DFT results

Sr<sub>4</sub>Ti<sub>3</sub>IrO<sub>12</sub> (space group P4/m); r2SCAN; ΔH<sub>f</sub> -3.06 eV per atom
Hg<sub>4</sub>Sb<sub>2</sub>ONF<sub>12</sub> (space group F-43m); r²SCAN+rVV10; intraband plasma frequency for a-axis polarisation 2.34 eV; plasma frequency for light polarized along b 2.34 eV; c-axis plasma energy ħω_p 2.34 eV; largest principal plasma frequency 2.34 eV